First-principles data

| Crystal | Space group | Theory | Density of electronic states at εF [per eV per atom] |
|---|---|---|---|
| YRhAgIn | F-43m | r2SCAN meta-GGA | 0.56 |
| BaSrMgAl | F4̄3m | r2SCAN meta-GGA | 0.93 |
| Ca₂Zn₁₀Al | Pnnm | r2SCAN meta-GGA | 0.25 |
| Sc₆Fe₂Ir | Immm | r2SCAN meta-GGA | 0.86 |
| Y₆As₃P₂Se | C2/m | r2SCAN meta-GGA | 0.16 |
| Ba₂MnIr₃O₁₂ | R3̄m | r2SCAN meta-GGA | 0.29 |
| InZrSe₂ | P3̄m1 | r2SCAN+rVV10 | 0.37 |
| Na₂ZnGe | Cmcm | r2SCAN meta-GGA | 0.059 |
| Pd₆B | Fddd | r2SCAN meta-GGA | 0.53 |
| SrAg₂InSn | Imm2 | r2SCAN meta-GGA | 0.40 |
| Ru₄Rh₂Pt₃ | C2/m | r2SCAN meta-GGA | 0.97 |
| Hf3N | R-3c | r2SCAN meta-GGA | 0.66 |
| Ca₂TiPt₄Ga₃ | P4̄m2 | r2SCAN meta-GGA | 0.46 |
| LaZr₄Se₈ | R3̄m | r2SCAN+rVV10 | 0.35 |
| MnZn₂ | P6/mmm | r2SCAN meta-GGA | 0.30 |
| Tl₂PuGeTe₄ | P2/m | r2SCAN+rVV10 | 0.14 |